DFT results

HfAuZn (space group P6̄m2); r²SCAN; interband ε2 at 0.5 eV 44; interband ε2 at 0.75 eV 32; interband ε2 at 1 eV 23; interband ε2 at 1.25 eV 19; interband ε2 at 1.5 eV 15; interband ε2 at 2 eV 18
La₂Ir₃PdSb₄ (space group P4̄m2); r²SCAN; interband ε2 at 0.5 eV 63; interband ε2 at 0.75 eV 34; interband ε2 at 1 eV 22; interband ε2 at 1.25 eV 18; interband ε2 at 1.5 eV 14; interband ε2 at 2 eV 11
Ti₃Si (space group Pm3̄m); r²SCAN; interband ε2 at 0.5 eV 80; interband ε2 at 0.75 eV 68; interband ε2 at 1 eV 49; interband ε2 at 1.25 eV 42; interband ε2 at 1.5 eV 24; interband ε2 at 2 eV 18
LaPdGa (space group P6̄2m); r²SCAN; interband ε2 at 3 eV 9.6; interband ε2 at 5 eV 7.4
HfTaNb₁₄ (space group Cmmm); r²SCAN; interband ε2 at 3 eV 18; interband ε2 at 5 eV 19
Sr₂PdAgN (space group P4/mmm); r²SCAN; interband ε2 at 0.5 eV 30; interband ε2 at 0.75 eV 20; interband ε2 at 1 eV 9.4; interband ε2 at 1.25 eV 7.2; interband ε2 at 1.5 eV 6.4; interband ε2 at 2 eV 9.3
Ca2La2Pt3 (space group R-3m); r²SCAN; interband ε2 at 0.5 eV 77; interband ε2 at 0.75 eV 31; interband ε2 at 1 eV 20; interband ε2 at 1.25 eV 14; interband ε2 at 1.5 eV 14; interband ε2 at 2 eV 7.8
Sc11Ir4Al9 (space group Cmmm); r²SCAN; interband ε2 at 3 eV 14; interband ε2 at 5 eV 9.7